DFT results

r²SCAN+U run on F11MnNaZr2 (C2/m, monoclinic) finished: MFA critical temperature Tc = 1.7 K, Curie–Weiss temperature = -1.9 K
r²SCAN run on K2HgCl4·H2O (Pbam, orthorhombic) finished: nearest-neighbour O–H distance = 0.97 Å, nearest-neighbour H–Cl distance = 2.27 Å, nearest-neighbour Hg–Cl distance = 2.42 Å, nearest-neighbour K–O distance = 2.83 Å, nearest-neighbour K–Cl distance = 3.13 Å
r²SCAN run on Pt (Fm-3m), dilute Sr solute (remark: it replaces Pt) finished: solution enthalpy referenced to the pure solute element = -0.35 eV, solution energy referenced to the solute chemical potential at saturation = 3.25 eV, volume difference relative to the pure host = 10.4 Å³ per solute atom, maximum binding energy between the solute and a neighbouring vacancy = 0.49 eV
r²SCAN run on Co2Fe2Ge (R-3m, rhombohedral), (10-11) face finished: E_surf = 2.18 J m-2